Simulation summary

C14H12N2O4 (P-1, triclinic) | PET-OMAD-S+D3(BJ) (machine-learned potential) | unit-cell volume: 286.5 Å³ | number of formula units Z: 1
cubic Sc3In | r2SCAN | unit-cell volume: 92.64 Å³ | number of formula units Z: 1